DFT results

| Crystal | Space group | Case | Theory | Median mean free path of heat carriers [nm] | κ-weighted median phonon speed [km/s] | τ_median of heat-conducting phonons [ps] |
|---|---|---|---|---|---|---|
| lithium nickel oxide Li2NiO2 | Immm | calculated at 300 K | r2SCAN+U | 49 | 4.6 | 9.9 |
| SrGeV2O8 | C2/c | at 300 K | r2SCAN | 26 | 2.8 | 7.7 |
| aluminium oxide | C2/m | calculated at 300 K | r2SCAN | 39 | 4.9 | 6.9 |
| cadmium zinc telluride Cd3ZnTe4 | P-43m | calculated at 300 K | r2SCAN+rVV10 | 100 | 1.6 | 68 |
| lithium manganese oxide LiMn4O8 | P212121 | calculated at 300 K | r2SCAN+U | 110 | 4.0 | 27 |
| F8SiZn2 | C2/m | calculated at 300 K | r2SCAN | 16 | 2.5 | 4.3 |
| Ta2S | Pbcm | at 600 K | r2SCAN | 25 | 2.1 | 12 |
| zinc gallium aluminum selenide ZnGaAlSe4 | I-4 | calculated at 600 K | r2SCAN | 56 | 2.3 | 21 |
| KPrS2 | R-3m | at 600 K | r2SCAN+rVV10 | 10 | 2.3 | 4.4 |
| SrMn2Sb2 | P-3m1 | at 300 K | r2SCAN+rVV10 | 35 | 1.9 | 19 |
| CaVF4 | I41md | at 300 K | r2SCAN+U | 12 | 2.9 | 3.6 |
| Pd2GeO6 | C2/m | at 300 K | r2SCAN+rVV10 | 100 | 4.5 | 20 |
| barium ditelluride | I4/mcm | calculated at 300 K | r2SCAN+rVV10 | 9.9 | 1.6 | 7.5 |
| CaN4Si2Zn | I-4 | calculated at 600 K | r2SCAN | 19 | 4.7 | 4.2 |
| zinc nickel scandium oxide ZnNiScO4 | C2/c | calculated at 300 K | r2SCAN+U | 120 | 3.6 | 30 |
| alpha-ZrSi | Pnma | at 600 K | r2SCAN | 54 | 3.8 | 12 |
| Ba6SeTe5 | C2/m | calculated at 600 K | r2SCAN+rVV10 | 15 | 1.6 | 8.3 |
| Ba2CuO8P2 | C2/m | calculated at 300 K | r2SCAN | 19 | 2.5 | 6.9 |
| Ba8SSe3Te4 | R-3m | calculated at 300 K | r2SCAN+rVV10 | 34 | 1.6 | 17 |
| fergusonite cerium orthoniobate | - | calculated at 300 K | r2SCAN+U | 9.7 | 2.8 | 3.5 |
| copper zinc tin oxide CuZnSnO4 | Imma | calculated at 600 K | r2SCAN | 55 | 3.0 | 13 |
| zirconium chloride | P2/c | calculated at 300 K | r2SCAN+rVV10 | 8.1 | 1.6 | 4.7 |
| AgGaCr4Se8 | F-43m | at 600 K | r2SCAN | 55 | 2.1 | 17 |
| Gd2GeB2O8 | Pbcn | at 300 K | r2SCAN | 56 | 2.7 | 19 |